BaTiO3 (#63)
functional: r²SCANh
volume of the conventional unit cell: 357.8 Å³
number of formula units Z: 4

MgCdSi2P4 (I-4)
functional: PBEsol+D3(BJ)
volume of the conventional unit cell: 324.3 Å³
number of formula units Z: 2

YScCS (#186)
functional: r²SCAN
volume of the conventional unit cell: 138.2 Å³
number of atoms in the cell: 8

AlPt5P (P4/mmm)
functional: HSEsol
volume of the conventional unit cell: 101.7 Å³
number of formula units Z: 1

Hf8Ru3Ni (#123)
functional: PET-OMat-S (machine-learned potential)
volume of the conventional unit cell: 221.5 Å³
number of formula units Z: 1
volume per atom: 18.45 Å³

In2AsSb (#115)
functional: PBEsol
volume of the conventional unit cell: 97.45 Å³
number of formula units Z: 1
volume per atom: 24.36 Å³

Ca3SnGe2Te6 (#6)
functional: rev-vdW-DF2
volume of the conventional unit cell (Z = 1): 368.2 Å³

InHfTi2N4 (#10)
functional: PBEsol
volume of the conventional unit cell (8 atoms): 85.53 Å³

SnSeS (#74)
functional: PET-OMAD-S (machine-learned potential)
volume of the conventional unit cell: 586.9 Å³
number of formula units Z: 8

Y4MoAl3 (I4/mmm)
functional: PBEsol
volume of the conventional unit cell: 357.3 Å³
number of formula units Z: 2

CaWN2 (P63/mmc)
functional: r²SCAN
volume of the conventional unit cell: 89.76 Å³
number of atoms in the cell: 8
volume per atom: 11.22 Å³

Li2BaP2 (#69)
functional: r²SCAN
volume of the conventional unit cell (20 atoms): 404.4 Å³
volume per atom: 20.22 Å³

WSiC2 (#160)
functional: PET-MAD-S 1.6 (machine-learned potential)
volume of the conventional unit cell (hexagonal axes): 136.8 Å³
number of formula units Z: 3
volume per atom: 11.40 Å³

InTe (#194)
functional: PBEsol+D3(BJ)
volume of the conventional unit cell: 265.5 Å³
number of atoms in the cell: 8

AgAlO2 (#122)
functional: OFR2
volume of the conventional unit cell: 200.8 Å³
number of formula units Z: 4

KRuSe2 (#160)
functional: mBEEF
volume of the conventional unit cell (hexagonal axes, Z = 3): 275.9 Å³